First-principles data

| formula | symmetry | method | unit cell volume (32 atoms) [Å³] |
|---|---|---|---|
| orthorhombic AlB3N4 | #44 | r²SCAN+D3(BJ) | 321.8 |